crystal  space group  theory  result
GeSeS  P21/c  r²SCAN+rVV10  phonon mean free path at 50% cumulative lattice thermal conductivity at 300 K (BTE, r2SCAN) 29.2 nm; r2SCAN BTE 4ph share of heat-carrying phonon scattering at T = 300 K 11.3 %
In₃CrO₆  R-3  r2SCAN  phonon mean free path at 50% cumulative lattice thermal conductivity at 300 K (BTE, r2SCAN) 149.6 nm; r2SCAN BTE 4ph share of heat-carrying phonon scattering at T = 300 K 3.2 %; κL(isotopically pure)/κL(natural) − 1 (r2SCAN, 300 K) 0.1 %